| crystal | symmetry | system | method | remark | result |
|---|---|---|---|---|---|
| Al5Mo | P6322 | - | r²SCAN | - | mean interband ε2 from 800 to 2500 nm 17 |
| Ca7CrN6 | Pbcn | - | r²SCAN | - | volume 15.6 Å³/atom |
| AsCsSe2 | Pbca | interstitial H atom (H_i) | r²SCAN+rVV10 with HSE06 band edges | further charges may be stable | transition level above valence band (+1/-1) 0.88 eV; transition level below conduction band (+1/-1) 1.12 eV |
| Cd2K2O3 | P21/c | - | r²SCAN + spin-orbit coupling | The undoped crystal's own electrons and holes change the coefficient by 10 μV/K or more up to 10¹⁸ per cm³ at 900 K, and the second set's often at heavier doping and lower temperature too. Those values hang on the gap, and on giving electrons and holes the same relaxation time. r2SCAN usually makes a gap too narrow. HSE06 gives these bands a gap of 1.93 eV | undoped Seebeck coefficient (600 K) -745 μV/K; undoped Seebeck coefficient (900 K) -536 μV/K |
| BBaCuGdO5 | P4bm | - | r²SCAN | - | formation energy -2.72 eV/atom |
| ScVSn | P4/nmm | - | r²SCAN | - | states at Fermi level with spin-orbit coupling 0.84 per eV per atom |
| K2S6UZr | P21/c | - | r²SCAN+rVV10 | - | electrons per atom (filled shells, K 3p) 6.0; band centre from the valence band top (filled shells, K 3p) -12.82 eV; electrons per atom (filled shells, U 6d) 3.0; electrons per atom (filled shells, U 5f) 2.8; band centre from the valence band top (filled shells, U 5f) -1.59 eV; electrons per atom (filled shells, Zr 4d) 2.6 |
| Al5Co4Pd6Sc3Zr2 | I-4m2 | double counting: fixed, bands: r2scan, kelvin: 600 | r²SCAN+DMFT at 600 K with a fixed double counting | - | magnetic ions' share of the states at the poorer edge of the gap by DMFT, taken as 0 if there is no gap or a wide band sets it 0.00 % |
| InHf2Te4 | P2/m | - | r²SCAN+rVV10 | - | resistivity times mean free path along worst axis 253 ×10⁻¹⁶ Ω m² |
| In3MnNa4Se8 | R-3m | - | r²SCAN | - | net magnetic moment 0.25 μB/atom |
| CaF8LiU | I-4 | - | r²SCAN+U | - | vibrational free energy (50 K) 50 meV/atom; vibrational free energy (100 K) 47 meV/atom; vibrational free energy (200 K) 35 meV/atom; vibrational free energy (298 K) 13 meV/atom; vibrational free energy (600 K) -91 meV/atom; vibrational free energy (1000 K) -288 meV/atom |
| Al4AuLaSi2 | R-3m | - | r²SCAN | - | shear modulus 52.7 GPa; Young's modulus 133 GPa; Poisson ratio 0.26; density 5.08 g/cm³; hydrostatic bulk modulus 90.9 GPa; universal anisotropy index 0.33 |
| AgZn7Ga4 | P-3m1 | - | r²SCAN | - | electrons per atom (filled shells, Ga 4p) 2.6; band centre from the Fermi level (filled shells, Ga 4p) -4.33 eV |
| double perovskite Ca2MgO6W(11-1) surface | - | - | r²SCAN | - | surface energy 1.33 J/m2 |
| Cs3F6Y | I4/mmm | - | r²SCAN | - | mean Bader charge (Cs) 0.92 e; mean Bader charge (Y) 2.36 e; mean Bader charge (F) -0.85 e |
| monoclinic Ga2S3 | Cc | Ga vacancy (V_Ga), 4a position with (x, y, z) = (0.16, 0.4, 0.49) | r²SCAN with HSE06 band edges | further charges may be stable | zero phonon line (hole capture at charge -2) 1.67 eV; classical barrier to nonradiative capture (hole capture at charge -2) 0.03 eV |
| MoP5O15 | P21/m | - | r²SCAN+U+rVV10 | - | hole density of states mass 7.2 m_e; effective density of valence states at 300 K 4.8e+20 per cm³; distance to the next valence band of its spin 0.19 eV; distance to the valence top of the other spin 0.00 eV |
| In6SnI8 | R-3 | 119Sn Mössbauer spectrum | r²SCAN+rVV10 | - | isomer shift against CaSnO3 or SnO2 (Sn) 3.98 mm/s; quadrupole splitting (Sn) -0.09 mm/s; field gradient Vzz (Sn) 1.08 ×10²¹ V/m²; field gradient's asymmetry (Sn) 0.00 |
| Nb2O5 | P1 | Cl dopant on an O site (Cl_O), 1a position with (x, y, z) = (0.62, 0.4, 0.85) | r²SCAN with HSE06 band edges | further charges may be stable | zero phonon line (hole capture at charge 0) 2.75 eV; relaxation energy (hole capture at charge 0) 0.61 eV; mean phonon energy (hole capture at charge 0) 85 meV; lower bound on the Huang Rhys factor (hole capture at charge 0) 7.1; emission peak if radiative (hole capture at charge 0) 2.15 eV |
| Ca3Pd4Al4 | Immm | - | r²SCAN | - | interband ε2 (3 eV) 8.5; interband ε2 (5 eV) 4.2 |
| Fe3Mn2 | Fmmm | at 3 gigapascals | PBEsol+DMFT | - | largest lasting moment of a d shell in the paramagnet 1.610 μB; largest instantaneous moment of a d shell 2.265 μB |
| Cd3F2O2 | P21/c | - | r²SCAN | - | nearest neighbours (Cd–O) 2.10 Å; nearest neighbours (Cd–F) 2.25 Å |
| CrInO4 | Cmcm | - | r²SCAN+U | - | energy above hull 73 meV/atom; density 4.86 g/cm³ |
| a-Si0.94Al0.06O0.343N1.085 | - | - | r²SCAN | a learned potential made the glass | static dielectric constant 7.658 |